Computed values

AsBaBi (P2₁/m, #11) by r2SCAN+rVV10 (remark: metallic, and in good metals electrons carry most of the heat) → bulk over shear modulus 1.93, longitudinal sound speed 2.92 km/s, transverse sound speed 1.62 km/s, mean sound speed 1.80 km/s, Debye temperature 166 K, minimum lattice thermal conductivity 0.33 W/(m K)